Simulation summary

1. KAgAlGaS$_{4}$ (I-4): DFT-LDA unit cell volume 358.5 Å³, number of atoms in the cell 16